{"compound": "La3RhZn3Sn2", "space_group": "P-62m", "method": "r²SCAN", "volume of the conventional unit cell (9 atoms) [Å³]": 217.3}
{"compound": "B2 RhAl", "space_group": "Pm-3m", "method": "rev-vdW-DF2", "volume of the unit cell (2 atoms) [Å³]": 26.68}
{"compound": "NbIr3In2", "space_group": "P4/mmm", "method": "r²SCAN", "unit cell volume (6 atoms) [Å³]": 98.94}
{"compound": "SrCoSi2", "space_group": "R-3m", "method": "r²SCAN", "unit-cell volume (hexagonal axes, Z = 3) [Å³]": 224.4}